Calculated properties

DFT-r2SCAN predicts that Ba3Pd9SbP2 (P-3m1) has a field gradient Vzz (Sb) of -10.4 ×10²¹ V/m², a field gradient's asymmetry (Sb) of 0.00, a quadrupole coupling size (Sb) of 137 MHz, a highest NQR line (Sb) of 41.0 MHz, a field gradient Vzz (P) of 2.58 ×10²¹ V/m² and a field gradient's asymmetry (P) of 0.00.
DFT-r2SCAN predicts that ZrMo2O5 (#223) has a density of 6.24 g/cm³, an energy above competing phases of 160 meV/atom, a cohesive energy of 6.32 eV/atom and a states at Fermi level of 0.30 per eV per atom.
DFT-r2SCAN gives Ca2NiRh4As3 (#115) a quadrupole coupling size (Ni) of 6.72 MHz and a highest NQR line (Ni) of 3.36 MHz.
PET-OMat-S (machine-learned potential) gives Sr2MnO2Cl2 (#139) (+0.8% uniaxial strain parallel to [001]) a lowest optical phonon at the zone centre (negative if imaginary) of 80.08 cm⁻¹.
MACE-MPA-0 (machine-learned potential) gives ErNbAl4 (F-43m) a lowest optical phonon at the zone centre (negative if imaginary) of 98.70 cm⁻¹.
DFT-r2SCAN predicts that Sc2Ni9Ga (#123) has a density of states within about 0.4 eV of the Fermi level of 0.613 states/eV per atom, a spin polarisation near the Fermi level of -53.94 % and a largest spin moment on one atom of 0.419 μB.
r²SCAN+rVV10 shifted to the HSE06 gap gives Sr4BiSbO (Cmcm) a theoretical onset above band gap of 0.19 eV, an onset of direct absorption at 10 per μm of 2.29 eV, a direct absorption at 589 nm of 6.5 per μm and an efficiency of an ideal solar cell 0.5 μm thick by direct absorption of 25.3 %.
r²SCAN+U+rVV10 predicts that Li2TlMnCl6 (#2) has a field gradient Vzz (Li) of 0.069 ×10²¹ V/m², a field gradient's asymmetry (Li) of 0.25, a quadrupole coupling size (Li) of 0.067 MHz, a highest NQR line (Li) of 0.034 MHz, a field gradient Vzz (Tl) of -11.1 ×10²¹ V/m² and a field gradient's asymmetry (Tl) of 0.27.
r²SCAN with HSE06 band edges gives a substitutional N impurity at the O site in β-zinc pyrophosphate (2c site (0, 0, 0.5)) a zero phonon line (electron capture at charge 0) of 4.10 eV, a relaxation energy (electron capture at charge 0) of 1.43 eV, a mean phonon energy (electron capture at charge 0) of 89 meV, a classical barrier to nonradiative capture (electron capture at charge 0) of 1.24 eV, an emission peak if radiative (electron capture at charge 0) of 2.67 eV and an emission width at 300 K (electron capture at charge 0) of 0.87 eV.
r²SCAN+rVV10 gives Y4CuTe2Se (#10) a bulk modulus of 67 GPa.
r²SCAN+rVV10 gives the (0001) facet of dibarium nitride (Ba2N) (#166) (Ba-terminated, with N beneath) an outer atoms move out from slab middle (Ba) of -0.03 Å.
DFT-HSE06 predicts that GaB4P5 (#160) (remark: doubtful) has a theoretical smallest direct gap of 2.064 eV.
DFT (LDA) gives L12 AlCo3 a density of states within about 0.2 eV of the Fermi level of 1.709 states/eV per atom, a mean Fermi velocity of 1.548 10⁵ m/s, a spin polarisation near the Fermi level of -64.55 % and a largest spin moment on one atom of 1.238 μB.
DFT-r2SCAN predicts that ZrCuSn2 (#129) has a highest mode slope of 3.7 cm-1/GPa, a highest mode Gruneisen parameter of 1.84, a least Gruneisen parameter of modes from 50 cm-1 of 1.4 and a bulk modulus of 100 GPa.
DFT-r2SCAN predicts that TiCoNiSi (#216) has a states at the Fermi level of 0.40 per eV per atom.
DFT-r2SCAN predicts that CaLa5In6 (#65) has an electrons per atom (filled shells, La 5d) of 2.2, a band centre from the Fermi level (filled shells, La 5d) of -1.78 eV, an electrons per atom (filled shells, La 4f) of 0.1, a band centre from the Fermi level (filled shells, La 4f) of -0.98 eV, an electrons per atom (filled shells, In 5s) of 1.3 and a band centre from the Fermi level (filled shells, In 5s) of -5.36 eV.